DFT results

## Sr2PdRhO6 (C2/m)
r2SCAN results
energy offset ΔE to the next same-spin valence band: 0.14 eV

## orthorhombic YbF3
HSE06 results
computed band-gap energy: 6.34 eV